First-principles data

* Rb2(OH)Br [P21/m, no. 11]: r2SCAN+rVV10 elastic constant C46 -4.6 GPa
* Mn2Pd5Pt2 [P-1]: r2SCAN elastic constant C45 -16.7 GPa, elastic constant C46 9.9 GPa, elastic constant C56 -3.0 GPa
* Sc4Mg3Rh [P4/mmm]: r2SCAN elastic constant C11 87.9 GPa, elastic constant C12 54.5 GPa, elastic constant C13 54.1 GPa, elastic constant C33 54.3 GPa, elastic constant C44 51.6 GPa, elastic constant C66 30.8 GPa
* GaMoF6 [R-3, no. 148]: r2SCAN+U elastic constant C11 67.6 GPa, elastic constant C12 -7.3 GPa, elastic constant C13 33.1 GPa, elastic constant C33 94.6 GPa, elastic constant C44 58.5 GPa, elastic constant C14 -28.5 GPa
* YMn5Al7 [Cm]: r2SCAN elastic constant C46 -3.3 GPa
* TaCo2Rh [P4/mmm, no. 123]: r2SCAN elastic constant C11 352 GPa, elastic constant C12 231 GPa, elastic constant C13 182 GPa, elastic constant C33 232 GPa, elastic constant C44 172 GPa, elastic constant C66 146 GPa
* YRh4CuSn2 [R-3m, no. 166]: r2SCAN elastic constant C11 264 GPa, elastic constant C12 136 GPa, elastic constant C13 110 GPa, elastic constant C33 159 GPa, elastic constant C44 40.7 GPa, elastic constant C14 -24.3 GPa
* HAsTeO5 [P21/c]: r2SCAN+rVV10 elastic constant C46 -3.0 GPa